Calculated properties

## AuYBa2O6 (Fm-3m)
LDA (VWN) results
calculated smallest direct gap: 1.710 eV

## B2AsN (P-4m2), at 4 GPa
DFT-PBEsol results
remark: without LO-TO splitting
highest Γ-point phonon frequency: 850 cm^-1